Calculations on Be and Cu on each other's sites in Cu2BeSiS4 (I-42m) (charge: 0) with r²SCAN yield an energy to exchange two nearby atoms of 0.13 eV.